At the r²SCAN+U+rVV10 level, triclinic TiICl2 (P-1) shows a cell volume (8 atoms) of 234.8 Å³.
At the r²SCAN+rVV10 level, monoclinic AsSe2 (C2/m) shows a cell volume (Z = 8) of 596.4 Å³.
At the HSE level, monoclinic Ca4Zn2Cd2AsP3 (Pm) shows a cell volume of 280.3 Å³ and a number of formula units Z of 1.
At the r²SCAN level, TlGaSTe (Fmmm) shows a cell volume of 874.2 Å³ and a number of atoms in the cell of 32.
At the PET-OMat-S (machine-learned potential) level, TaNbN2 (P-6m2) shows a cell volume of 44.10 Å³, a number of formula units Z of 1 and a volume per atom of 11.02 Å³.
According to r²SCAN, Eu2SF2 (P-3m1) has a cell volume of 99.85 Å³ and a number of formula units Z of 1.
At the DFT-LDA level, orthorhombic LaCuGa3 (Fmm2) shows a cell volume of 364.0 Å³ and a number of formula units Z of 4.
According to MACE-MPA-0 (machine-learned potential), MgZn4STe4 (I-4) has a cell volume of 570.3 Å³ and a number of formula units Z of 2.
According to GGA-PBEsol, orthorhombic CrPt2 (Immm) (remark: not the ground state; doubtful) has a cell volume of 82.43 Å³ and a number of atoms in the cell of 6.
At the SOGGA level, trigonal Sr2LaFe3O9 (P-3m1) shows a cell volume (Z = 1) of 163.3 Å³ and a volume per atom of 10.88 Å³.
According to r²SCAN+rVV10, macedonite (PbTiO3) has a cell volume (Z = 1) of 63.25 Å³ and a volume per atom of 12.65 Å³.
At the r²SCAN+rVV10 level, MgY2Cu (Cmmm) shows a cell volume of 193.2 Å³ and a number of atoms in the cell of 8.